DFT results

| compound | space group | functional | result |
|---|---|---|---|
| intermetallic ZnGa₈ | I4/mmm | r2SCAN | convex hull distance ΔE_hull 134 meV/atom; atomisation energy per atom 2.55 eV/atom; DOS at E_F 0.34 per eV per atom; bare electronic specific heat coefficient γ 7.29 mJ/(mol K²); density ρ 6.60 g/cm³ |
| MgPdAg | P63/mmc | r2SCAN | convex hull distance ΔE_hull 81 meV/atom; atomisation energy per atom 3.29 eV/atom; DOS at E_F 0.31 per eV per atom; bare electronic specific heat coefficient γ 2.16 mJ/(mol K²); density ρ 8.03 g/cm³ |
| lithium plutonium nitride (LiPuN₂) | I4₁/amd | r2SCAN | convex hull distance ΔE_hull 0.0 meV/atom; atomisation energy per atom 4.70 eV/atom; DOS at E_F 0.30 per eV per atom; bare electronic specific heat coefficient γ 2.88 mJ/(mol K²); density ρ 8.96 g/cm³; formation energy per atom including spin-orbit coupling -1.188 eV/atom |
| intermetallic Li₂Sn₅ | P4/mbm | r2SCAN | convex hull distance ΔE_hull 37 meV/atom; atomisation energy per atom 2.93 eV/atom; DOS at E_F 0.38 per eV per atom; bare electronic specific heat coefficient γ 6.23 mJ/(mol K²); density ρ 6.14 g/cm³; formation energy per atom including spin-orbit coupling -0.150 eV/atom |